formula, symmetry, functional, result
AgAlB4, P6/mmm, DFT (r2SCAN), unit cell volume (Z = 1) 56.73 Å³; volume per atom 9.454 Å³
NbRhAl2, P4/mmm, MS0, unit cell volume 59.37 Å³; number of atoms in the cell 4
GaSiGe2C3N, Pm, HISS+SOC, volume of the unit cell (Z = 1) 89.00 Å³
ordered CsIn0.5Al0.5H3, Fm-3m, DFT (r2SCAN), conventional cell volume (40 atoms) 677.2 Å³
Ir3Cu3Al2, R-3m, MACE-MPA-0 (machine-learned potential), cell volume (hexagonal axes) 332.0 Å³; number of formula units Z 3
Ta2Fe6B, I4/mmm, DFT (r2SCAN), unit cell volume 214.0 Å³; number of formula units Z 2
W3N2, R-3m, r2SCAN+rVV10, "conventional cell volume (hexagonal axes, 15 atoms) 168.2 Å³"
Ti3Si, Fm-3m, HSEsol, cell volume (16 atoms) 240.2 Å³
TiNb5Si3, R3, DFT (r2SCAN), unit-cell volume (hexagonal axes) 475.0 Å³; number of formula units Z 3
1T'-tantalum ditelluride, -, DFT (r2SCAN), volume of the conventional unit cell (Z = 6) 500.6 Å³
HfIr5Al4, P4/mmm, hybrid DFT (HSE06), conventional cell volume (10 atoms) 140.6 Å³
3C-germanium carbide, -, r2SCAN+SOC, unit cell volume (8 atoms) 95.30 Å³
Mg2MnRuN4, P21/m, DFT (r2SCAN), unit cell volume (Z = 2) 150.4 Å³
ordered Mo0.5W0.5PO5, P4mm, DFT (r2SCAN), unit cell volume (14 atoms) 160.6 Å³; volume per atom 11.47 Å³
WTi3C4, R-3m, DFT (PBE), "cell volume V (hexagonal axes, 24 atoms) 245.4 Å³"
InY2AlN4, I-4, WC, unit cell volume 244.5 Å³; number of formula units Z 2
Cu4SnTe4, I-42m, r2SCAN+SOC, unit cell volume 447.6 Å³; number of formula units Z 2; volume per atom 24.86 Å³
Rh, I4/mmm, PET-OMAD-S (machine-learned potential), volume of the unit cell (2 atoms) 27.62 Å³
MgAg2GeTe4, P1, PET-OMAD-S (machine-learned potential), unit cell volume 499.7 Å³; number of formula units Z 2
CSiO4, Cmmm, SevenNet-l3i5 (machine-learned potential), unit cell volume (12 atoms) 91.30 Å³; volume per atom 7.608 Å³
LiAgGeO3, P212121, r2SCAN+D3(BJ), unit cell volume (Z = 4) 291.4 Å³
FePd2, I4/mmm, DFT (r2SCAN), volume of the conventional unit cell 86.10 Å³; number of formula units Z 2
LaTaNbIr2, F222, optB88-vdW, conventional cell volume 430.6 Å³; number of atoms in the cell 20
LaMg3In2, Immm, DFT (r2SCAN), unit cell volume (Z = 4) 631.9 Å³; volume per atom 26.33 Å³